Computed values

Compound & Space group & Theory & Result \\
\hline
Zr3AlC & Pm-3m & OFR2 & volume of the conventional unit cell 90.99 Å³; number of formula units Z 1 \\
CuNi3 & I4/mmm & DFT (r2SCAN) & volume of the conventional unit cell (8 atoms) 85.68 Å³ \\